{"formula": "AlGeS", "sg": "R-3m", "xc": "r2SCAN with spin–orbit coupling", "remark": "The undoped crystal's own electrons and holes change the coefficient by 10 μV/K or more up to 10¹⁸ per cm³ at 600 K and up to 10¹⁹ at 900 K, and the second set's often at heavier doping and lower temperature too. Those values hang on the gap, and on giving electrons and holes the same relaxation time. r2SCAN usually makes a gap too narrow. HSE06 gives these bands a gap of 0.78 eV", "Seebeck coefficient at zero doping and T = 300 K [μV/K]": 265, "Seebeck coefficient at zero doping and T = 600 K [μV/K]": 65, "Seebeck coefficient at zero doping and T = 900 K [μV/K]": 18}
{"formula": "LaRhCuAl2", "sg": "P4/nmm", "xc": "r2SCAN", "reflectance at 450 nm [%]": 52, "reflectance at 550 nm [%]": 57, "reflectance at 633 nm [%]": 60, "reflectance at 650 nm [%]": 60}